Formula	System	Method	Remark	Result
monoclinic hafnia	In_{Hf}–H_{i}	r2SCAN	-	transition level above valence band (0/-2) 3.55 eV
wurtzite zinc oxide	Si_{Zn}	r2SCAN with HSE06 band edges	further charges may be stable	transition level above valence band (+2/+1) 2.40 eV; transition level below conduction band (+2/+1) 0.13 eV; transition level below conduction band (+1/0) 0.03 eV